crystal  symmetry  expt.  method  strongest infrared line [cm-1]  strongest infrared line's intensity [km/mol]  total infrared intensity [km/mol]  highest polar longitudinal frequency [cm-1]
benitoite-type SnBaSi3O9  -  -  DFT-r2SCAN  973  2747  10212  1106
ZrHo2S5  Pnma  -  DFT-r2SCAN  206  999  4194  367
β-CeKF4  -  -  r2SCAN+U and HSE06  174  481  1519  425
tantalum(V) oxide  C2/m  -  DFT-r2SCAN  595  3935  14801  1008
rock-salt silver(I) chloride  -  zone-centre LO phonon = 197 cm⁻¹  DFT-r2SCAN  115  217  217  179
Ca2SrBaS4  Imma  -  r2SCAN+rVV10 and r2SCAN  183  616  3253  318
YRhF6  R-3  -  DFT-r2SCAN  503  1281  2738  631
VGa3O7  R3m  -  DFT-r2SCAN  957  2740  9323  1042
La2AgCuO2Te2  P-4m2  -  DFT-r2SCAN  273  3076  5787  504
ScYCF2  P3m1  -  DFT-r2SCAN  394  2728  5979  628
MgSrAsF  P4/nmm  -  DFT-r2SCAN  222  401  1248  351
Mn4MgO8  Pc  -  r2SCAN+U and HSE06  479  1391  10334  725
AlGaSb2  I-42d  -  r2SCAN+rVV10 and r2SCAN  315  299  611  324
alpha-cristobalite aluminum orthophosphate  -  -  DFT-r2SCAN  1111  1046  4412  1259
Tm2ZnS4  Pnma  -  DFT-r2SCAN  204  641  2973  372
Bi2PrO4I  P4/mmm  -  DFT-r2SCAN  251  5506  8053  509
Na5Tb4Si4O16F  I-4  -  DFT-r2SCAN  931  3655  17570  1038
Bi3O4Br  Pnna  -  DFT-r2SCAN  527  1211  6909  630
InNi2SbO6  R3  -  r2SCAN+U and HSE06  417  1432  6097  699
CrPdGeO6  P4_2nm  -  r2SCAN and PBEsol+U  652  2872  10110  789
CaAgSe2O8  C2/m  -  r2SCAN and HSE06  793  1913  6999  958
Al2HfO5  Cmcm  -  DFT-r2SCAN  558  1805  6999  932